Computed values

Crystal & Space group & Method & Remark & Result \\
\hline
CaPdBi & F$\bar{4}$3m & r2SCAN & - & magnetic moment 0.00 μB per formula unit \\
NiGaAl2 & Pnma & r2SCAN & - & magnetic moment 0.00 μB/formula unit \\
In$_7$Sn$_2$ & P$\bar{3}$1m & r2SCAN & - & magnetic moment 0.00 μB/formula unit \\
Cu$_2$CdSnTeS$_3$ & Cm & r2SCAN & - & net moment per formula unit 0.00 μB \\
In$_7$GaV$_8$O$_{28}$ & C2 & r2SCAN+U & the magnetic order is undecided & total magnetic moment 8.00 μB per formula unit \\
marcasite-type CrSb$_2$ & - & PBE & not the ground state & total spin moment 2.84 μB/formula unit \\
NaGaGe & P4/nmm & r2SCAN+rVV10 & - & total spin moment per formula unit 0.00 μB \\
Ba2VS2Se2 & I4/mmm & PBEsol & another spin order may be lower & net moment per formula unit 0.75 μB \\
BeIn$_2$Te$_4$ & I$\bar{4}$ & r2SCAN+rVV10 & - & net moment 0.00 μB per formula unit \\
CoCuAl$_2$ & P4/mmm & PW91 & - & magnetic moment per formula unit 0.34 μB \\
GeMn3CoO7 & P63 & PBE+U & another spin order may be lower & net magnetic moment per formula unit 14.00 μB \\
L12 MnPd3 & Pm-3m & revTPSS & other calculations of this phase find no net moment & magnetic moment 4.63 μB/formula unit \\